Calculated properties

Sr2Ir3AuGe4 (space group P-4m2) was studied in r2SCAN, where its ε_2^inter(0.5 eV) equals 83, its ε_2^inter(0.75 eV) equals 62, its ε_2^inter(1 eV) equals 42, its ε_2^inter(1.25 eV) equals 31, its ε_2^inter(1.5 eV) equals 21 and its ε_2^inter(2 eV) equals 9.6.

Within r2SCAN, SnYbZn (space group P6_3mc, hexagonal) is found to have a stiffness matrix element C11 of 121 GPa, a stiffness matrix element C12 of 45.8 GPa, a stiffness matrix element C13 of 32.1 GPa, a stiffness matrix element C33 of 81.9 GPa and a stiffness matrix element C44 of 55.5 GPa.